Calculated properties

Na2Mg3F8 (space group C2/m) by HSE06 hybrid DFT -> calculated band gap 9.0 eV
La3Ga5O12 (space group Ia-3d), Co on Ga's site by r²SCAN, against HSE06's band edges -> donor ionization energy 3.28 eV, acceptor transition level relative to the valence band maximum 2.74 eV, deepest defect energy level (above the VBM or below the CBM, whichever is closer) 2.03 eV
tetragonal BaTiO<sub>3</sub>(100) deposited on InSe(0001) (P6<sub>3</sub>/mmc) by r²SCAN+rVV10 -> W<sub>sep</sub> 0.34 J/m^2, shortest distance across the interface 2.98 Å, interfacial dipole shift 0.11 eV
Sc<sub>4</sub>Ni<sub>2</sub>PdZn (space group R-3m, No. 166) by r2SCAN meta-GGA -> real relative permittivity (n² − k²) at 633 nm 0.56, absorptive part ε<sub>2</sub> of the complex permittivity for 633 nm light 8.5